Calculated properties

HSE06 predicts that ZnBeGe2N4 [I-4] has a total magnetic moment per atom of 0.00 μ_B/atom.

r²SCAN predicts that Ti5Ta2Nb2 [P-1, No. 2] has a total magnetic moment per atom of 0.00 μ_B/atom.

r2SCAN+U predicts that BaCo(SO4)2 [P-1, No. 2] has a total magnetic moment per atom of 0.00 μ_B/atom.

r2SCAN+U gives Co10Ge3O16 [R-3m, No. 166] a total magnetic moment per atom of 0.41 μ_B/atom.